Simulation summary

With TASK, we obtain for monoclinic C16H11BrO (P21/c, no. 14) (at 3 GPa) a calculated band gap E_g of 2.14 eV.